With r²SCAN, we obtain for ScHfPt6 intermetallic (P4/mmm, No. 123) a cell volume V of 127.2 Å³ and a number of formula units Z of 1.

With MACE-MPA-0 (machine-learned potential), we obtain for MoCr2Si6 (C222) a conventional cell volume (Z = 2) of 226.5 Å³ and a volume per atom of 12.58 Å³.

Calculations on InZr4GeN2 (P-6m2, No. 187) with PBEsol yield a unit cell volume (8 atoms) of 130.0 Å³.

Calculations on caesium telluride (Cs2Te) (Fm-3m, No. 225) with r2SCAN+rVV10 yield a unit-cell volume of 695.5 Å³ and a number of atoms in the cell of 12.

Calculations on InNaSi2P4 (I-4, No. 82) with HSE06 yield a volume of the unit cell (Z = 2) of 347.0 Å³.

Calculations on lutetium scandate (LuScO3) (P6_3cm, No. 185) with r²SCAN yield a conventional cell volume of 389.4 Å³, a number of atoms in the cell of 30 and a volume per atom of 12.98 Å³.

Calculations on Mg3Hg2ZnTe6 (P3m1) with PET-OMAD-S (machine-learned potential) yield a unit-cell volume of 394.4 Å³ and a number of formula units Z of 1.

With PBEsol, we obtain for Li5CuO4 (lithium copper oxide) (C2/m, No. 12) a unit cell volume of 188.1 Å³ and a number of formula units Z of 2.